First-principles data

PtSBr2 (P21/m) by rVV10 → volume of the conventional unit cell (8 atoms) 202.9 Å³
Rh3Si (P4/mmm) by DFT-LDA (remark: doubtful) → volume of the conventional unit cell (Z = 1) 51.49 Å³
Ca5PbS6 (C2/m) by r²SCAN → volume of the conventional unit cell 571.0 Å³, number of formula units Z 2, volume per atom 23.79 Å³
VOF3 (vanadium(V) oxyfluoride) (Cmc21) by PET-OMAD-S+D3(BJ) (machine-learned potential) (remark: doubtful: it relaxed to a cell whose proportions differ from the given one's by over 8%) → volume of the conventional unit cell 253.8 Å³, number of atoms in the cell 20
Na2GeBr2Cl2 (Cmmm) by r²SCAN → volume of the conventional unit cell 374.9 Å³, number of formula units Z 2, volume per atom 26.78 Å³
double perovskite strontium copper tellurate by SevenNet-0 (machine-learned potential) → volume of the conventional unit cell 261.0 Å³, number of atoms in the cell 20
Mg2Al2O5 (P63/mmc) by MACE-MPA-0 (machine-learned potential) → volume of the conventional unit cell 189.4 Å³, number of atoms in the cell 18
MoTiC2 (R-3m) by GGA-PBEsol → volume of the conventional unit cell (hexagonal axes, Z = 3) 119.7 Å³
MgLa2ZrO6 (R-3) by MACE-MPA-0 (machine-learned potential) → volume of the conventional unit cell (hexagonal axes) 406.2 Å³, number of formula units Z 3
PdGe (palladium monogermanide) (Pmma) by GGA-PBEsol → volume of the conventional unit cell 71.02 Å³, number of formula units Z 2
Ba2TaO4 (I4/mmm) by TM → volume of the conventional unit cell 224.1 Å³, number of atoms in the cell 14, volume per atom 16.01 Å³
K3Sb2Cl9 (Pnma) by r2SCAN+rVV10 → volume of the conventional unit cell 1690 Å³, number of atoms in the cell 56